With r²SCAN+SOC, we obtain for n-type carriers in tetragonal NbO(PO4) [P4/n] a Seebeck coefficient S at T = 300 K and doping concentration 1e+18 cm⁻³ of -701 μV K⁻¹, a Seebeck coefficient S at T = 300 K and doping concentration 1e+19 cm⁻³ of -503 μV K⁻¹, a Seebeck coefficient S at T = 300 K and doping concentration 1e+20 cm⁻³ of -308 μV K⁻¹ and a Seebeck coefficient S at T = 300 K and doping concentration 1e+21 cm⁻³ of -139 μV K⁻¹. Calculations on a sodium vacancy defect (VNa) in antifluorite Na2Se with r²SCAN+rVV10 with HSE06 band edges (remark: further charges may be stable) yield an emission linewidth at 300 K for electron capture by the 0 charge state of 0.41 eV. Calculations on orthorhombic Y2HfS5 [Pnma] with r2SCAN yield a mean longitudinal optical phonon energy of 38 meV. Calculations on orthorhombic NiCoGeO4 [Imma] with r²SCAN+U yield a valence-band separation E_v1 − E_v2 within the VBM spin channel of 0.06 eV. Calculations on monoclinic LiAlSi7As2 [C2/m] with HSE06 yield a calculated minimum direct band gap of 1.23 eV. With r²SCAN+U, we obtain for tetragonal Sr2NiTeO6 [I4/m] a vibrational contribution to the free energy at 50 K of 60 meV atom⁻¹, a vibrational contribution to the free energy at 100 K of 58 meV atom⁻¹, a vibrational contribution to the free energy at 200 K of 47 meV atom⁻¹, a vibrational contribution to the free energy at 298 K of 28 meV atom⁻¹, a vibrational contribution to the free energy at 600 K of -68 meV atom⁻¹ and a vibrational contribution to the free energy at 1000 K of -252 meV atom⁻¹. With r²SCAN+U, we obtain for orthorhombic MgMo2O5 [Cmcm] a Mg root mean square displacement (1D RMSD) at 0 K of 0.051 Å, a Mo root mean square displacement (1D RMSD) at 0 K of 0.031 Å and an O root mean square displacement (1D RMSD) at 0 K of 0.057 Å. Calculations on monoclinic K2Tl3InBr6 [C2] (ε_biax = +0.5% in the (001) plane) with mTASK yield a calculated energy band gap of 4.62 eV. With r2SCAN, we obtain for tetragonal VPdGa2 [P4/mmm] a vanadium 3d density of states at the Fermi energy per eV per vanadium atom of 0.63, a palladium 4d density of states at the Fermi energy per eV per palladium atom of 0.24, a gallium 4s density of states at the Fermi energy per eV per gallium atom of 0.023 and a gallium 4p density of states at the Fermi energy per eV per gallium atom of 0.22. With r2SCAN, we obtain for hexagonal Fe3Al [P6_3/mmc] a shortest Fe–Fe bond length of 2.47 Å and a nearest-neighbour Fe–Al distance of 2.59 Å. Calculations on a magnesium antisite on the gallium site (MgGa) in tetragonal CuMg2GaS4 [I-42m] (at the chemical potential limit most favorable to the defect) with r²SCAN with HSE06 band edges (remark: further charges may be stable) yield an E_form at the VBM (q = 0) of 1.01 eV and an E_form at the VBM (q = -1) of 1.69 eV. With r²SCAN+U, we obtain for tetragonal Sr3Fe2RhO9 [P4/mmm] a strontium 4d density of states at the Fermi energy per eV per strontium atom of 0.015, an iron 3d density of states at the Fermi energy per eV per iron atom of 0.12, a rhodium 4d density of states at the Fermi energy per eV per rhodium atom of 0.88 and an oxygen 2p density of states at the Fermi energy per eV per oxygen atom of 0.17. Calculations on monoclinic CaGe(PO4)2 [C2/c] with r2SCAN yield an O 2p orbital occupancy per atom of 5.1 and a centroid of the occupied O 2p PDOS (E_VBM = 0) of -2.92 eV. With r2SCAN, we obtain for PdAlF5 [C2/c] a crystal density of 4.44 g/cc, an energy above the convex hull of competing phases of 47 meV atom⁻¹ and an atomisation energy per atom of 4.50 eV/atom. With r2SCAN, we obtain for tetragonal ordered Ba2.5Sr0.5Mg2 [P4/mmm] a principal EFG component V_zz at the Sr site of 0.32 ×10²¹ V/m², an electric field gradient asymmetry η at the strontium nucleus of 0.00, a size of the Sr NMR quadrupolar coupling C_Q of 2.37 MHz and a highest-frequency Sr NQR line of 0.394 MHz. With r2SCAN, we obtain for monoclinic LuHOSe(010) surface [P2_1/m] (slab thickness = 5.8 Å) a surface ionization energy of 5.02 eV.